First-principles data

Within r2SCAN+rVV10, Ba2 Bi3 Pd4 Sr1 [No. 115] is found to have an average Bader volume per Ba atom of 28.1 Å3, an average Bader volume per Sr atom of 19.1 Å3, an average Bader volume per Pd atom of 25.4 Å3 and an average Bader volume per Bi atom of 30.7 Å3. Within r2SCAN shifted to the HSE06 gap + SOC, LaIBrF [R3m] is found to have a refractive index in the long-wavelength limit of 1.99, a high-frequency dielectric constant of 3.94, a refractive index at 589 nm of 2.05, a long-wavelength birefringence of 0.023, a refractive-index anisotropy at 589 nm of 0.025 and an Abbe no. of 22. F on O's site in PbUO4 [Pbcm] (site 8e at 0.3 0.09 0.58, in the growth that favours it most) was studied in r2SCAN with HSE06 band edges, where its E<sub>f</sub>(q = +1, E<sub>F</sub> = E<sub>VBM</sub>) equals -1.51 eV and its E<sub>f</sub>(q = 0, E<sub>F</sub> = E<sub>VBM</sub>) equals 0.12 eV. Within r2SCAN + SOC, CB electrons in Li1 O3 Sb1 [No. 52] is found to have an absolute Seebeck coefficient S(T = 600 K) at doping level N = 1e+18 cm⁻³ of -478 μV/K, an absolute Seebeck coefficient S(T = 600 K) at doping level N = 1e+19 cm⁻³ of -283 μV/K and an absolute Seebeck coefficient S(T = 600 K) at doping level N = 1e+20 cm⁻³ of -114 μV/K.